DFT results

- La2ZrAl3 in P6_3/mmc, hexagonal: DFT (r2SCAN) cell volume V (12 atoms) 292.8 Å³
- CdZnS2 in P-4m2: DFT-PBE unit cell volume 91.80 Å³, number of atoms in the cell 4
- 4H-barium rhodate in P6_3/mmc, hexagonal: DFT (r2SCAN) volume of the conventional unit cell (20 atoms) 275.6 Å³, volume per atom 13.78 Å³
- Cs2CuSbSe4 in Fddd: DFT (r2SCAN) cell volume V 2248 Å³, number of formula units Z 8
- Au2PbPSb in Amm2: DFT-PBEsol cell volume 507.8 Å³, number of formula units Z 4, volume per atom 25.39 Å³
- chalcopyrite silver indium telluride: DFT (r2SCAN) cell volume 545.6 Å³, number of atoms in the cell 16
- Mg3Cd3S2Te4 in Cm, monoclinic: DFT-PBEsol unit cell volume (24 atoms) 711.9 Å³
- Mg3Cu3In in R-3m: DFT-PBEsol unit-cell volume (hexagonal axes) 362.6 Å³, number of atoms in the cell 21
- TaPtAl2 in Pmc21: DFT-PBEsol unit cell volume (8 atoms) 124.8 Å³
- CsNaCd2P2 in P-3m1, trigonal: TM (remark: doubtful: it relaxed to a cell whose proportions differ from the given one's by over 8%) cell volume V 151.5 Å³, number of atoms in the cell 6, volume per atom 25.25 Å³
- BaSrPb in F-43m, cubic: MS-PBEl unit cell volume (12 atoms) 584.0 Å³
- RbAgF2 in R-3m, rhombohedral: hybrid DFT (HSE06) unit cell volume (hexagonal axes, 12 atoms) 315.8 Å³, volume per atom 26.32 Å³
- Nb5Te in Cmmm, orthorhombic: DFT-PBEsol volume of the conventional unit cell (Z = 2) 215.8 Å³, volume per atom 17.98 Å³
- LaPdGa6 in P4/mmm, tetragonal: DFT (r2SCAN) cell volume V (8 atoms) 151.8 Å³, volume per atom 18.97 Å³
- C2CdN2S2 in P2_1/c, monoclinic: MACE-MPA-0+D3(BJ) (machine-learned potential) cell volume (Z = 2) 248.9 Å³
- Ca2FePt3Si4 in P-4m2, tetragonal: DFT (r2SCAN) unit cell volume 170.9 Å³, number of formula units Z 1
- Na8Al6Si6O25 in R3, rhombohedral: hybrid DFT (HSE06) unit cell volume (hexagonal axes) 2091 Å³, number of formula units Z 3
- CuAu-ordered copper indium sulfide: DFT-PBEsol unit-cell volume (4 atoms) 83.06 Å³
- ReOs7 in P-6m2, hexagonal: DFT-PBEsol volume of the unit cell 111.8 Å³, number of formula units Z 1
- Ti3Sn in Pm-3m: MACE-MPA-0 (machine-learned potential) unit-cell volume 72.00 Å³, number of atoms in the cell 4
- Pt2Au in Fd-3m, cubic: EAM (force field) unit cell volume 393.0 Å³, number of formula units Z 8
- Zr2N in R-3m, rhombohedral: TPSS cell volume (hexagonal axes, 9 atoms) 146.6 Å³
- B2Al4AsPSb4 in P3m1, trigonal: PET-OMAD-S+D3(BJ) (machine-learned potential) unit cell volume 264.5 Å³, number of formula units Z 1
- CsNiRhF6 in Imma, orthorhombic: PBE+U cell volume V (Z = 4) 580.7 Å³
- TaWS2Se2 in P-6m2, hexagonal: PBE+D3(BJ) conventional cell volume 115.9 Å³, number of formula units Z 1
- AlB2-type lutetium diboride in P6/mmm, hexagonal: DFT (LDA) cell volume 31.74 Å³, number of atoms in the cell 3
- GeSi2O6 in Pbcn, orthorhombic: DFT (r2SCAN) cell volume V 386.3 Å³, number of formula units Z 4
- In2Te in P6_3/mmc, hexagonal: DFT-PBEsol unit-cell volume 178.0 Å³, number of atoms in the cell 6, volume per atom 29.67 Å³
- SrLaAgAl in F-43m: DFT (r2SCAN) unit cell volume 464.6 Å³, number of atoms in the cell 16, volume per atom 29.04 Å³
- C26H10F4S4 in P2_1/c, monoclinic: HSE06+D3(BJ) volume of the conventional unit cell (Z = 2) 1001 Å³
- C15 LaNi2 in Fd-3m, cubic: DFT (r2SCAN) unit-cell volume (24 atoms) 390.7 Å³, volume per atom 16.28 Å³
- Ra2CdAs2 in Pnma, orthorhombic: r2SCAN+rVV10 unit cell volume (20 atoms) 701.6 Å³